rhombohedral CaBi$_{2}$InO$_{6}$ (space group R3, #146) was studied in r²SCAN, where its abs(m$_{spin}$) on O (SOC) equals 0.13 Bohr magnetons and its total spin moment M$_{spin}$ with spin–orbit coupling (SOC) equals 1.00 μB per formula unit.
orthorhombic Sr$_{3}$SbP (space group Pnma, #62) was studied in r2SCAN+rVV10, where its average volume of strontium atoms by Bader partitioning equals 23.0 Å³, its average volume of antimony atoms by Bader partitioning equals 66.8 Å³ and its average volume of phosphorus atoms by Bader partitioning equals 44.7 Å³.
Within r2SCAN+rVV10, monoclinic Sn$_{5}$Se$_{4}$ (space group P2$_{1}$/c, #14) (T = 300 K) is found to have a 50% thermal conductivity accumulation frequency at 100 nm grain size of 25 cm^-1 and a 90% thermal conductivity accumulation frequency at 100 nm grain size of 76 cm^-1.
A neutral vacant lanthanum site in double perovskite LiLa$_{2}$MoO$_{6}$ (40-atom supercell, referenced to the pure elements) was studied in vdW-DF2 (remark: doubtful: it includes the strain energy of another functional's geometry), where its E$_{f}$ equals 5.01 eV.
Within r²SCAN, tetragonal LaPtGe$_{2}$Al (space group I4mm, #107) (keeping the LaPtGe$_{2}$Si lattice) is found to have a lowest zone-centre optic mode frequency (negative when imaginary) of 80.70 cm^-1.
tetragonal La$_{2}$Pd$_{3}$PtSn$_{4}$ (space group P$\bar{4}$m2, #115) was studied in r²SCAN, where its color coordinate L* equals 77, its a* value equals -1, its CIELAB yellow-blue coordinate b* equals 21 and its chroma (C*$_{ab}$) equals 21.
C on N's site in Zn2SnSiN4 (space group Pmn21) (site 4b at 0.22 0.82 0.89) was studied in r2SCAN with HSE06 band edges, where its (−/0) defect level above the top of the valence band equals 1.26 eV and its (−/0) defect level below the bottom of the conduction band equals 1.29 eV.
tetragonal NaGaS$_{2}$ (space group I4/mcm, #140) was studied in HSE, where its formation energy per atom equals -1.01 eV per atom.